Calculations on D03 LaMg3 (111) on an antifluorite Na2O (111) substrate with r2SCAN+rVV10 with HSE06 band edges (remark: this method failed a lab check: a barrier's change between two metals on one substrate) yield an n-type Schottky barrier height of 0.07 eV and a p-type Schottky barrier height of 3.52 eV.